C-type Sc₂O₃, interstitial Mo by hybrid DFT (HSE06) (remark: further charges may be stable) -> zero-phonon line energy E_ZPL for capture of a hole by the defect with charge +2 2.91 eV, E_rel (h⁺ capture at q = +2) 0.93 eV, emission peak energy for radiative hole capture in charge state +2 1.98 eV, emission bandwidth at 300 K for hole capture by a center of charge +2 0.64 eV